Formula & Space group & Theory & Result \\
\hline
Cs$_{2}$Li$_{2}$SeS & P2$_{1}$/m & DFT-HSE06 & cell volume V 382.4 Å³; number of formula units Z 2; volume per atom 31.87 Å³ \\
RuCoNiSi$_{6}$ & Imm2 & DFT-PBE & volume of the unit cell (Z = 2) 247.0 Å³ \\
YMg$_{3}$Cu$_{2}$ & P6$_{3}$/mmc & DFT-r2SCAN & conventional cell volume 233.4 Å³; number of formula units Z 2 \\
CdHg$_{2}$S$_{2}$Se & C2 & rev-vdW-DF2 & conventional cell volume 293.5 Å³; number of formula units Z 2; volume per atom 24.46 Å³ \\
CdSnZnO3 & P4mm & DFT (LDA) & volume of the conventional unit cell (Z = 2) 175.1 Å³; volume per atom 14.59 Å³ \\
cubic CsSnBr3 & Pm-3m & r2SCAN+rVV10 & volume of the conventional unit cell (5 atoms) 192.3 Å³ \\
Ga$_{2}$AlP$_{2}$Sb & P3m1 & DFT-PBEsol & unit cell volume 139.3 Å³; number of atoms in the cell 6 \\
Ag8In3 & C2/m & DFT-PBEsol & volume of the conventional unit cell 392.9 Å³; number of formula units Z 2 \\